MgZr(BO3)2 in R-3, at 300 K
functional: r2SCAN
phonon thermal conductivity in the a direction inside one 100 nm grain: 7.0 W/m·K
lattice thermal conductivity along the b axis within a single 100 nm grain: 7.0 W/m·K
κ_L ∥ c (within one 100 nm grain): 4.7 W/m·K

Gd3(BO3)2F3 in C2/c, at 600 K
functional: r2SCAN
phonon thermal conductivity in the a direction inside one 100 nm grain: 1.1 W/m·K
lattice thermal conductivity along the b axis within a single 100 nm grain: 1.1 W/m·K
κ_L ∥ c (within one 100 nm grain): 1.3 W/m·K

NiFeSe4 in P2_1/c, no. 14, at 600 K
functional: r2SCAN
phonon thermal conductivity in the a direction inside one 100 nm grain: 4.2 W/m·K
lattice thermal conductivity along the b axis within a single 100 nm grain: 4.5 W/m·K
κ_L ∥ c (within one 100 nm grain): 4.5 W/m·K

Ba2Ho(BO3)2Cl in P2_1/m, no. 11, at 300 K
functional: r2SCAN
phonon thermal conductivity in the a direction inside one 100 nm grain: 1.3 W/m·K
lattice thermal conductivity along the b axis within a single 100 nm grain: 1.4 W/m·K
κ_L ∥ c (within one 100 nm grain): 0.91 W/m·K

Ca10(PO4)6Se in P-3, no. 147, at 300 K
functional: r2SCAN
phonon thermal conductivity in the a direction inside one 100 nm grain: 1.1 W/m·K
lattice thermal conductivity along the b axis within a single 100 nm grain: 1.1 W/m·K

K2PaSe3 in C2/m, no. 12, at 300 K
functional: r²SCAN+rVV10
phonon thermal conductivity in the a direction inside one 100 nm grain: 1.8 W/m·K
lattice thermal conductivity along the b axis within a single 100 nm grain: 1.5 W/m·K
κ_L ∥ c (within one 100 nm grain): 1.0 W/m·K

Li2B2O4(OH)4 in P2_1/c, no. 14, at 300 K
functional: r²SCAN+rVV10
lattice thermal conductivity along the b axis within a single 100 nm grain: 2.9 W/m·K
κ_L ∥ c (within one 100 nm grain): 2.9 W/m·K

MnSc2Se2S2 in Cm, no. 8, at 600 K
functional: r2SCAN
phonon thermal conductivity in the a direction inside one 100 nm grain: 0.87 W/m·K
lattice thermal conductivity along the b axis within a single 100 nm grain: 1.7 W/m·K
κ_L ∥ c (within one 100 nm grain): 1.0 W/m·K

dolomite-type MnSn(BO3)2, at 300 K
functional: r²SCAN+U
phonon thermal conductivity in the a direction inside one 100 nm grain: 7.9 W/m·K
lattice thermal conductivity along the b axis within a single 100 nm grain: 7.9 W/m·K
κ_L ∥ c (within one 100 nm grain): 4.5 W/m·K

CuZn2(PO4)2 in P-1, no. 2, at 600 K
functional: r2SCAN
phonon thermal conductivity in the a direction inside one 100 nm grain: 3.3 W/m·K
lattice thermal conductivity along the b axis within a single 100 nm grain: 2.7 W/m·K
κ_L ∥ c (within one 100 nm grain): 2.3 W/m·K

KNdTe4 in P4/nbm, at 300 K
functional: r²SCAN+rVV10
phonon thermal conductivity in the a direction inside one 100 nm grain: 1.3 W/m·K
lattice thermal conductivity along the b axis within a single 100 nm grain: 1.3 W/m·K
κ_L ∥ c (within one 100 nm grain): 0.46 W/m·K

KGeH in P21/m, at 300 K
functional: r²SCAN+rVV10
phonon thermal conductivity in the a direction inside one 100 nm grain: 1.7 W/m·K
lattice thermal conductivity along the b axis within a single 100 nm grain: 3.2 W/m·K
κ_L ∥ c (within one 100 nm grain): 1.5 W/m·K

Na5MnO4 in Pmn2_1, no. 31, at 300 K
functional: r²SCAN+U
phonon thermal conductivity in the a direction inside one 100 nm grain: 2.0 W/m·K
lattice thermal conductivity along the b axis within a single 100 nm grain: 1.6 W/m·K
κ_L ∥ c (within one 100 nm grain): 1.6 W/m·K

Ca3Fe2N4 in Imm2, no. 44, at 600 K
functional: r2SCAN
phonon thermal conductivity in the a direction inside one 100 nm grain: 1.3 W/m·K
lattice thermal conductivity along the b axis within a single 100 nm grain: 2.2 W/m·K
κ_L ∥ c (within one 100 nm grain): 1.1 W/m·K

CaGaIrO6 in P-31c, at 300 K
functional: r2SCAN
phonon thermal conductivity in the a direction inside one 100 nm grain: 3.5 W/m·K
lattice thermal conductivity along the b axis within a single 100 nm grain: 3.5 W/m·K
κ_L ∥ c (within one 100 nm grain): 2.0 W/m·K

CaLaAsTe in R3m, at 600 K
functional: r²SCAN+rVV10
phonon thermal conductivity in the a direction inside one 100 nm grain: 2.3 W/m·K
lattice thermal conductivity along the b axis within a single 100 nm grain: 2.3 W/m·K
κ_L ∥ c (within one 100 nm grain): 1.6 W/m·K